Calculated properties

crystal & space group & system & experiment & functional & remark & result \\
\hline
HoMoB$_{4}$ & Pbam, No. 55 & at T = 600 K & - & r2SCAN meta-GGA & - & frequency below which heat is carried in 100 nm grains (50%) 103 cm-1; frequency below which heat is carried in 100 nm grains (90%) 438 cm-1 \\
Y$_{2}$FeGaC & P4/mmm, No. 123 & (110) slab, terminated by a half-occupied layer of Y over FeGaC & - & r2SCAN meta-GGA & - & work function 2.76 eV \\
monoclinic Na3Mg2UTe6 & C2/m & - & - & r2SCAN+rVV10 & - & rms displacement at 298 K (U, a) 0.097 Å; rms displacement at 298 K (U, b) 0.097 Å; rms displacement at 298 K (U, c) 0.110 Å; rms displacement at 298 K (Te, a) 0.115 Å; rms displacement at 298 K (Te, b) 0.115 Å; rms displacement at 298 K (Te, c) 0.121 Å \\
Ba$_{3}$PbTe$_{4}$ & Pmmm, No. 47 & - & - & r2SCAN+rVV10 & - & field gradient Vzz (Pb) 6.51 ×10²¹ V/m²; field gradient's asymmetry (Pb) 0.33 \\
Al$_{2}$LaCu & F$\bar{4}$3m, No. 216 & fixed Mg$_{2}$LaCu cell & - & WC & - & calculated band gap 0.00 eV \\
marcasite-type FeP2 & Pnnm & at 300 K & - & r2SCAN meta-GGA & - & frequency below which heat is carried (50%) 198 cm-1; frequency below which heat is carried (90%) 333 cm-1 \\
PbZr$_{3}$O$_{7}$ & P2$_{1}$/m, No. 11 & - & - & r2SCAN meta-GGA & - & energy of formation -3.23 eV/atom \\
Cd2Zn2SeS3 & C2 & - & - & DFT-LDA & - & bulk modulus 72 GPa \\
wurtzite InN & P63mc & - & formation enthalpy = -4.1 kcal/mol (298.15 K) & the RPA on formation and cohesion (on r2SCAN's orbitals) & from fcc In & formation energy by the RPA -0.04 eV per atom \\
Pr$_{7}$Pt$_{3}$ & P6$_{3}$mc, No. 186 & - & - & r2SCAN meta-GGA & - & superconducting temperature at other mu star without 4f moments (0.10) 2.3 K; superconducting temperature at other mu star without 4f moments (0.16) 1.1 K \\
InIrSe$_{3}$ & R$\bar{3}$, No. 148 & hole transport & - & r2SCAN+SOC & The undoped crystal's own electrons and holes change the coefficient by 10 μV/K or more up to 10¹⁸ per cm³ at 300 K, up to 10²⁰ at 600 K and up to 10²⁰ at 900 K, and the second set's often at heavier doping and lower temperature too. Those values, of which some even have their sign reversed, hang on the gap, and on giving electrons and holes the same relaxation time. r2SCAN usually makes a gap too narrow. HSE06 gives these bands a gap of 0.73 eV & Seebeck coefficient at 600 K (doping 1e+18 per cm³) -140 μV/K; Seebeck coefficient at 600 K (doping 1e+19 per cm³) 134 μV/K; Seebeck coefficient at 600 K (doping 1e+20 per cm³) 352 μV/K; Seebeck coefficient at 600 K (doping 1e+21 per cm³) 163 μV/K \\
SrMg3Pt & P21/m & - & - & r2SCAN meta-GGA & - & states at the Fermi level 0.43 per eV per atom \\